DFT results

K3O4Ta [I-42m, no. 121]; HSE06; theoretical smallest valence-to-conduction band separation at the same k-point: 5.03 eV; theoretical band gap including spin-orbit coupling: 4.98 eV; theoretical smallest direct gap including spin–orbit coupling (SOC): 5.02 eV